According to r²SCAN, tetragonal As4 Ca2 Pd1 Rh3 (P$\bar{4}$m2) has a distance between the nearest rhodium and arsenic atoms of 2.42 Å, a distance between the nearest palladium and arsenic atoms of 2.53 Å and a distance between the nearest calcium and arsenic atoms of 3.21 Å.
At the r²SCAN level, AgRhSe2 (R-3m) shows a distance between the nearest silver and selenium atoms of 2.49 Å and a distance between the nearest rhodium and selenium atoms of 2.49 Å.
According to r²SCAN, monoclinic Ag7 Zn3 (C2/m) has a distance between the nearest silver and zinc atoms of 2.74 Å.
According to r²SCAN, CuAl2-type Ta2Ni (I4/mcm) has a first-neighbor distance r(Ni–Ni) of 2.42 Å and a distance between the nearest tantalum and nickel atoms of 2.62 Å.
According to r2SCAN+rVV10, orthorhombic Cl2 F2 Os1 (Cmmm) has a distance between the nearest osmium and fluorine atoms of 1.89 Å and a distance between the nearest osmium and chlorine atoms of 2.36 Å.
According to r2SCAN+rVV10, monoclinic Au2 In2 S3 Se1 (C2) has a distance between the nearest gold and sulfur atoms of 2.32 Å, a distance between the nearest indium and sulfur atoms of 2.48 Å and a distance between the nearest indium and selenium atoms of 2.57 Å.
According to r2SCAN+rVV10, Cs3KSb2O5 (Cm) has a distance between the nearest antimony and oxygen atoms of 1.91 Å, a distance between the nearest potassium and oxygen atoms of 2.71 Å and a distance between the nearest cesium and oxygen atoms of 2.88 Å.
According to r²SCAN, BaNiN (P42/mmc) has a distance between the nearest nickel and nitrogen atoms of 1.81 Å and a distance between the nearest barium and nitrogen atoms of 2.79 Å.
At the r²SCAN level, tetragonal Ce1 Pt2 Sn2 (P4/nmm) shows a distance between the nearest platinum and tin atoms of 2.60 Å and a distance between the nearest cerium and platinum atoms of 3.45 Å.
At the r²SCAN level, tetragonal Fe9 Ge4 La1 (I4/mcm) shows a first-neighbor distance r(Fe–Fe) of 2.47 Å, a distance between the nearest iron and germanium atoms of 2.49 Å and a distance between the nearest lanthanum and germanium atoms of 3.37 Å.
According to r²SCAN, trigonal Cd1 F6 Rb1 Sb1 (P3) has a distance between the nearest antimony and fluorine atoms of 2.05 Å, a distance between the nearest cadmium and fluorine atoms of 2.18 Å and a distance between the nearest rubidium and fluorine atoms of 2.73 Å.
According to r²SCAN, tetragonal Ag3 Ba2 Sn5 (P$\bar{4}$m2) has a distance between the nearest silver and tin atoms of 2.77 Å, a first-neighbor distance r(Ag–Ag) of 2.81 Å, a first-neighbor distance r(Sn–Sn) of 3.01 Å and a distance between the nearest barium and silver atoms of 3.62 Å.